DFT results

When TbCu2In in Fm-3m is calculated with r2SCAN, the interband ε2 (3 eV) is 13 and the interband ε2 (5 eV) is 9.3.

When RuMnCr2 in P4mm, #99 is calculated with r2SCAN, the interband ε2 (3 eV) is 27 and the interband ε2 (5 eV) is 11.

When NiY3B7 in Cmcm, #63 is calculated with r2SCAN, the interband ε2 (3 eV) is 12 and the interband ε2 (5 eV) is 7.8.

When SnAgGeS4 in Imma, #74 is calculated with r2SCAN, the interband ε2 (3 eV) is 4.3 and the interband ε2 (5 eV) is 11.

We ran r2SCAN+rVV10 on BiYbLi in Pnma, #62 and found that its interband ε2 (0.5 eV) is 10, its interband ε2 (0.75 eV) is 10, its interband ε2 (1 eV) is 6.8, its interband ε2 (1.25 eV) is 6.8, its interband ε2 (1.5 eV) is 4.5 and its interband ε2 (2 eV) is 5.1.

We ran r2SCAN on Ga6Ni3Y2 in P-62m, #189 and found that its interband ε2 (3 eV) is 13 and its interband ε2 (5 eV) is 9.8.

We ran r2SCAN on Pd3Hf2Mg in P-3m1, #164 and found that its interband ε2 (3 eV) is 7.5 and its interband ε2 (5 eV) is 10.

We ran r2SCAN on Ba2Au6AlGe in Immm and found that its interband ε2 (0.5 eV) is 53, its interband ε2 (0.75 eV) is 44, its interband ε2 (1 eV) is 26, its interband ε2 (1.25 eV) is 16, its interband ε2 (1.5 eV) is 15 and its interband ε2 (2 eV) is 10.